compound; symmetry; functional; remark; result
hcp zinc metal; -; PBEsol; -; "unit cell volume (2 atoms) 27.82 Å³; volume per atom 13.91 Å³"
Cs₂NaFeF₆; Fm3̄m, cubic; r²SCAN+U; -; unit cell volume (Z = 4) 663.2 Å³
ZrW₃Si₂Ge₂; Pmm2, orthorhombic; PET-OMat-S (machine-learned potential); doubtful: it relaxed to a cell whose proportions differ from the given one's by over 8%; "unit cell volume 131.3 Å³; number of atoms in the cell 8"
BiMoO₃; P1, triclinic; r²SCAN+rVV10; -; unit-cell volume (80 atoms) 1231 Å³
BiPSe₃; P2₁/m, monoclinic; r²SCAN; -; unit cell volume (Z = 2) 262.6 Å³
ZrRuNiSi₂; I4̄m2, tetragonal; SevenNet-0 (machine-learned potential); -; "unit cell volume 148.2 Å³; number of formula units Z 2"
SrCa₃Zr₄O₁₂; Pm, monoclinic; PET-MAD-S 1.6 (machine-learned potential); -; "unit cell volume 262.8 Å³; number of formula units Z 1"
NaLiTe; P4/nmm; LDA; -; volume of the unit cell (Z = 2) 139.7 Å³
BaCrF5; P212121; PBE+U; -; "unit cell volume 424.8 Å³; number of atoms in the cell 28; volume per atom 15.17 Å³"
MgLi₂; Fd3̄m, cubic; PBE; -; "volume of the unit cell 476.2 Å³; number of atoms in the cell 24"
LaAlSiS5; C2/c; r²SCAN+rVV10; -; "volume of the unit cell 673.6 Å³; number of atoms in the cell 32"
C₁₈H₁₀O₃NSF₅; P2₁, monoclinic; HSE06+D3; -; volume of the unit cell (76 atoms) 807.9 Å³
Y₃AlN₄; R3̄m, rhombohedral; LDA; -; cell volume V (hexagonal axes, 24 atoms) 301.1 Å³
Co7NiGe16; Fm-3m; r²SCAN; -; "conventional cell volume 1409 Å³; number of formula units Z 4"
PtHgS₂; P3m1, trigonal; PBEsol; -; volume of the unit cell (Z = 1) 90.33 Å³
Ga3AlP3As; Cm; PBE; -; "cell volume V (16 atoms) 344.3 Å³; volume per atom 21.52 Å³"